1. dipotassium oxide (space group #166): rev-vdW-DF2 net moment 0.00 μB/atom
2. NaCa<sub>2</sub>Fe<sub>3</sub>O<sub>9</sub> (space group #165): r2SCAN (remark: the magnetic order is undecided) net moment 0.73 μB/atom
3. YTh<sub>2</sub>TaO<sub>8</sub> (space group #13): HSE06 net moment 0.00 μB/atom
4. rhombohedral strontium uranate: PBEsol net moment 0.00 μB/atom
5. Tl<sub>2</sub>CuFeF<sub>6</sub> (space group #225): r2SCAN+rVV10 net moment 0.50 μB/atom
6. sodium tetrachloroberyllate (space group #31): r2SCAN net moment 0.00 μB/atom
7. CoMnO<sub>2</sub> (space group #26): r2SCAN+U net moment 0.50 μB/atom
8. Mg2NbN3 (space group Cc): r2SCAN net moment 0.00 μB/atom
9. Ba<sub>2</sub>BeBi<sub>2</sub> (space group #72): r2SCAN+rVV10 net moment 0.00 μB/atom
10. ordered Mg<sub>0.75</sub>Zn<sub>0.25</sub>S (space group #31): r2SCANh net moment 0.00 μB/atom
11. Cs<sub>3</sub>TlF<sub>6</sub> (space group #167): PBEsol net moment 0.00 μB/atom
12. sodium gallium telluride (NaGaTe2) (space group I-42d): r2SCAN+rVV10 net moment 0.00 μB/atom
13. Co<sub>2</sub>ZnSi (space group #225): r2SCAN net moment 0.00 μB/atom
14. UIrGe (space group #189): r2SCAN net moment 0.74 μB/atom
15. Tl<sub>4</sub>V<sub>2</sub>O<sub>6</sub>(OH)<sub>2</sub>·H<sub>2</sub>O (space group #5): r2SCAN+rVV10 net moment 0.00 μB/atom
16. K<sub>3</sub>Au<sub>5</sub> (space group #194): r2SCAN net moment 0.00 μB/atom